Calculated properties

crystal  space group  theory  result
MgHgZn3Se5  R3m  HSE06  conventional cell volume (hexagonal axes) 750.6 Å³; number of atoms in the cell 30
rutile ruthenium(IV) oxide  -  PBEsol  conventional cell volume 61.67 Å³; number of formula units Z 2; volume per atom 10.28 Å³
calcium cyanamide (CaCN2)  R-3m  r²SCAN+rVV10  conventional cell volume (hexagonal axes) 171.6 Å³; number of atoms in the cell 12
Ta2NbWIr  Fmm2  MACE-MPA-0 (machine-learned potential)  conventional cell volume (20 atoms) 337.3 Å³; volume per atom 16.86 Å³